Computed values

| Formula | Symmetry | Method | N(EF) [per eV per atom] |
|---|---|---|---|
| lanthanum diselenide (LaSe2) | I4/mmm | r2SCAN+rVV10 | 0.15 |